First-principles data

Within r2SCAN+rVV10, GaCl2F (P-1) is found to have a formation energy of -1.9 eV per atom.
K3Cu2NiBr9 (C2/m) was studied in r2SCAN+U+rVV10, where its formation energy equals -1.0 eV per atom.
CdZnSe2 (I-42d) was studied in hybrid DFT (HSE06), where its formation energy equals -0.8 eV per atom.
Within r2SCAN+rVV10, Pt2Se3 (R-3m) is found to have a formation energy of -0.2 eV per atom.
Al4Hf5 (P63/mcm, hexagonal) was studied in r2SCAN+SOC, where its formation energy equals -0.4 eV per atom.
Within DFT-PBEsol, Ag2CuIn (P4/mmm, tetragonal) is found to have a formation energy of 0.0 eV per atom.
Within DFT (r2SCAN), Ni5Pt6Ge (Immm) is found to have a formation energy of -0.2 eV per atom.
Ca3Mg2Pd3 (P63/mcm) was studied in DFT (r2SCAN), where its formation energy equals -0.6 eV per atom.
Within r2SCAN+rVV10, NaSr2La5Zn16Al8 (P4/mmm) is found to have a formation energy of -0.4 eV per atom.
Within r2SCAN+U, AlVO2(BO3) (P-1) is found to have a formation energy of -2.8 eV per atom.
NbNiRu2 (P4/mmm) was studied in DFT (r2SCAN), where its formation energy equals -0.2 eV per atom.
Ba3N4Zn3 (P1, triclinic) (nonmagnetic calculation) was studied in DFT (r2SCAN), where its formation energy equals -0.4 eV per atom.